formula; symmetry; theory; result
rhombohedral PtAg3; R-3m; r2SCAN; "unit cell volume (hexagonal axes) 198.4 Å³; number of atoms in the cell 12; volume per atom 16.53 Å³"
hexagonal HfNb3S6; P6_322; r2SCAN; "volume of the conventional unit cell 376.0 Å³; number of formula units Z 2; volume per atom 18.80 Å³"